{"formula": "AgAu2W", "sg": "P4/mmm", "xc": "DFT (PBEsol)", "direction-averaged ρλ [10⁻¹⁶ Ω m²]": 9.567, "ρ_0λ within the basal plane [10⁻¹⁶ Ω m²]": 7.897, "ρλ figure of merit for c-axis transport [10⁻¹⁶ Ω m²]": 16.58, "polycrystalline Poisson's ratio ν (Hill average)": 0.373, "aggregate compressional wave velocity V_P [km/s]": 3.854, "polycrystalline transverse sound velocity [km/s]": 1.736}